DFT-PBEsol predicts that trigonal B$_3$N$_2$As in P3m1 has a volume of the unit cell of 48.83 Å³ and a number of atoms in the cell of 6.

DFT-PBEsol predicts that orthorhombic NbTa$_2$AsP$_2$ in Amm2 has a volume of the unit cell of 192.2 Å³ and a number of atoms in the cell of 12.

DFT (r2SCAN) predicts that Cu2GaAlSe4 in I-4 has a volume of the unit cell of 347.4 Å³, a number of formula units Z of 2 and a volume per atom of 21.71 Å³.

hybrid DFT (HSE06) predicts that tetragonal LaKBr$_4$ in P4/mmm has a volume of the unit cell of 208.0 Å³ and a number of atoms in the cell of 6.

MACE-MPA-0 (machine-learned potential) gives inverse perovskite Ba3PbO in Pm-3m a volume of the unit cell (5 atoms) of 169.4 Å³ and a volume per atom of 33.89 Å³.

PBE+D3(BJ) gives InVS2Se2 in Cm a volume of the unit cell of 261.4 Å³ and a number of atoms in the cell of 12.

DFT (LDA) gives orthorhombic GaCuAsCl in I2$_1$2$_1$2$_1$ a volume of the unit cell (Z = 4) of 334.5 Å³.

DFT-PBEsol gives tetragonal Ir$_6$FeRu in P4/mmm a volume of the unit cell of 109.0 Å³ and a number of formula units Z of 1.

DFT-PBEsol predicts that orthorhombic CoFeB$_2$ in Pmc2$_1$ has a volume of the unit cell of 60.98 Å³ and a number of formula units Z of 2.

DFT-PBEsol predicts that monoclinic In$_5$P$_2$Bi$_2$Sb in C2 has a volume of the unit cell of 628.1 Å³, a number of atoms in the cell of 20 and a volume per atom of 31.41 Å³.

r²SCAN+rVV10 predicts that Sr2AlSnSe5 in Cmc21 has a volume of the unit cell (Z = 4) of 956.2 Å³ and a volume per atom of 26.56 Å³.

DFT (r2SCAN) gives monoclinic Al$_3$In$_4$ScN$_8$ in Pm a volume of the unit cell (16 atoms) of 215.0 Å³.